{"compound": "α-tin selenide", "space_group": "Pnma, No. 62", "method": "r²SCAN+rVV10", "energy above hull [meV/atom]": 0.0, "cohesive energy [eV/atom]": 3.56, "density [g/cm³]": 6.04, "formation energy with spin-orbit coupling [eV/atom]": -0.469, "lab value": "cohesive energy = 619 kJ/mol, or 3.21 eV per atom (heats of formation), density = 6.13 g/cm³, formation enthalpy = -88.7 kJ/mol (298.15 K)"}
{"compound": "KLiSnBr6", "space_group": "P-31c", "method": "r²SCAN+rVV10", "energy above hull [meV/atom]": 43, "cohesive energy [eV/atom]": 2.90, "density [g/cm³]": 3.72, "formation energy with spin-orbit coupling [eV/atom]": -1.239}
{"compound": "Rb4La3PuSe8", "space_group": "R-3m", "method": "r²SCAN+rVV10", "energy above hull [meV/atom]": 1, "cohesive energy [eV/atom]": 4.60, "density [g/cm³]": 5.11, "formation energy with spin-orbit coupling [eV/atom]": -2.014}
{"compound": "InTlCl4", "space_group": "I41/amd, No. 141", "method": "r²SCAN+rVV10", "energy above hull [meV/atom]": 88, "cohesive energy [eV/atom]": 3.02, "density [g/cm³]": 3.66, "formation energy with spin-orbit coupling [eV/atom]": -1.283}
{"compound": "WNaRbSe4", "space_group": "P21/m, No. 11", "method": "r²SCAN+rVV10", "energy above hull [meV/atom]": 27, "cohesive energy [eV/atom]": 3.90, "density [g/cm³]": 4.72, "formation energy with spin-orbit coupling [eV/atom]": -0.872}
{"compound": "CoBO3", "space_group": "R-3c, No. 167", "method": "r2SCAN", "energy above hull [meV/atom]": 42, "cohesive energy [eV/atom]": 5.78, "density [g/cm³]": 5.01}
{"compound": "C15H9Br3N2O4S", "space_group": "P-1", "method": "r²SCAN+rVV10", "energy above hull [meV/atom]": 306, "cohesive energy [eV/atom]": 5.03, "density [g/cm³]": 2.30}
{"compound": "Cr3SeBr7", "space_group": "P3m1, No. 156", "method": "r²SCAN+U+rVV10", "energy above hull [meV/atom]": 12, "density [g/cm³]": 4.71}
{"compound": "CrIn2F6", "space_group": "P-1, No. 2", "method": "r²SCAN+U", "energy above hull [meV/atom]": 32, "density [g/cm³]": 5.22}
{"compound": "CdAgBr4", "space_group": "P2/m, No. 10", "method": "r²SCAN+rVV10", "energy above hull [meV/atom]": 31, "cohesive energy [eV/atom]": 2.39, "density [g/cm³]": 5.34}
{"compound": "PuNp3Na4S8", "space_group": "R-3m, No. 166", "method": "r2SCAN", "energy above hull [meV/atom]": 0.0, "cohesive energy [eV/atom]": 4.70, "density [g/cm³]": 5.63, "formation energy with spin-orbit coupling [eV/atom]": -1.896}
{"compound": "La4CoZn", "space_group": "P21/m", "method": "r2SCAN", "energy above hull [meV/atom]": 67, "cohesive energy [eV/atom]": 3.74, "density [g/cm³]": 6.56}
{"compound": "rubidium hexafluorobromate (RbBrF6)", "space_group": "R-3m, No. 166", "method": "r2SCAN", "energy above hull [meV/atom]": 0.0, "cohesive energy [eV/atom]": 2.49, "density [g/cm³]": 3.52}
{"compound": "Na3Mg2RhO6", "space_group": "C2/m", "method": "r2SCAN", "energy above hull [meV/atom]": 0.0, "cohesive energy [eV/atom]": 4.35, "density [g/cm³]": 4.13}
{"compound": "K3Co2O4", "space_group": "C2/c", "method": "r²SCAN+U", "energy above hull [meV/atom]": 12, "density [g/cm³]": 3.38}
{"compound": "C7H7NO4Se", "space_group": "P212121, No. 19", "method": "r²SCAN+rVV10", "energy above hull [meV/atom]": 258, "cohesive energy [eV/atom]": 4.84, "density [g/cm³]": 2.09}
{"compound": "BeSiP2", "space_group": "I-42d, No. 122", "method": "r2SCAN", "energy above hull [meV/atom]": 0.0, "cohesive energy [eV/atom]": 4.26, "density [g/cm³]": 2.46}
{"compound": "Cs2Tb2HfTe6", "space_group": "C2/m", "method": "r²SCAN+rVV10", "remark": "4f levels left out", "energy above hull [meV/atom]": 17, "density [g/cm³]": 5.77, "formation energy with spin-orbit coupling [eV/atom]": -1.452}
{"compound": "RuKFr2F6", "space_group": "Fm-3m, No. 225", "method": "r2SCAN", "energy above hull [meV/atom]": 0.0, "density [g/cm³]": 5.99, "formation energy with spin-orbit coupling [eV/atom]": -2.629}
{"compound": "PaNaCsS3", "space_group": "P21/m, No. 11", "method": "r²SCAN+rVV10", "energy above hull [meV/atom]": 70, "cohesive energy [eV/atom]": 4.68, "density [g/cm³]": 4.31, "formation energy with spin-orbit coupling [eV/atom]": -1.674}
{"compound": "plutonium oxychloride (PuOCl)", "space_group": "R-3m, No. 166", "method": "r²SCAN+rVV10", "energy above hull [meV/atom]": 63, "cohesive energy [eV/atom]": 5.73, "density [g/cm³]": 7.84, "formation energy with spin-orbit coupling [eV/atom]": -3.073, "lab value": "PuOCl (P4/nmm): formation enthalpy = -222.7 kcal/mol (298 K); PuOCl (tetragonal, P4/nmm): density = 8.81 g/cm³ (293 K)"}
{"compound": "WCs3Cl8", "space_group": "Cmc21, No. 36", "method": "r²SCAN+U+rVV10", "energy above hull [meV/atom]": 68, "density [g/cm³]": 3.72}
{"compound": "Y2HfO5", "space_group": "C2/c", "method": "r2SCAN", "energy above hull [meV/atom]": 65, "cohesive energy [eV/atom]": 7.41, "density [g/cm³]": 6.42, "formation energy with spin-orbit coupling [eV/atom]": -3.808}
{"compound": "NiZnOS", "space_group": "P63mc, No. 186", "method": "r2SCAN", "energy above hull [meV/atom]": 264, "cohesive energy [eV/atom]": 3.79, "density [g/cm³]": 5.22}
{"compound": "CoCaTl2F6", "space_group": "R-3m, No. 166", "method": "r²SCAN+U", "energy above hull [meV/atom]": 11, "density [g/cm³]": 6.57, "formation energy with spin-orbit coupling [eV/atom]": -2.711}
{"compound": "PuLa2LiS5", "space_group": "Cmc21, No. 36", "method": "r2SCAN", "energy above hull [meV/atom]": 35, "cohesive energy [eV/atom]": 5.27, "density [g/cm³]": 5.54, "formation energy with spin-orbit coupling [eV/atom]": -2.216}
{"compound": "Be2MgF6", "space_group": "C2/c, No. 15", "method": "r2SCAN", "energy above hull [meV/atom]": 12, "cohesive energy [eV/atom]": 5.22, "density [g/cm³]": 2.65}
{"compound": "Mg2BiYO6", "space_group": "R3, No. 146", "method": "r2SCAN", "energy above hull [meV/atom]": 25, "cohesive energy [eV/atom]": 5.18, "density [g/cm³]": 6.03, "formation energy with spin-orbit coupling [eV/atom]": -2.442}
{"compound": "ScBeNaTe3", "space_group": "Cmcm, No. 63", "method": "r²SCAN+rVV10", "energy above hull [meV/atom]": 61, "cohesive energy [eV/atom]": 3.82, "density [g/cm³]": 4.74, "formation energy with spin-orbit coupling [eV/atom]": -1.023}
{"compound": "Np3YRb4O12", "space_group": "Im-3m, No. 229", "method": "r2SCAN", "energy above hull [meV/atom]": 20, "cohesive energy [eV/atom]": 5.68, "density [g/cm³]": 6.97, "formation energy with spin-orbit coupling [eV/atom]": -3.003}
{"compound": "Fe4OF7", "space_group": "P21, No. 4", "method": "r²SCAN+U", "energy above hull [meV/atom]": 35, "density [g/cm³]": 4.33}
{"compound": "γ-yttrium disilicate", "space_group": "P21/c, No. 14", "method": "r2SCAN", "energy above hull [meV/atom]": 0.0, "cohesive energy [eV/atom]": 6.91, "density [g/cm³]": 4.05, "lab value": "density = 4.04 g/cm³ (γ, theoretical density)"}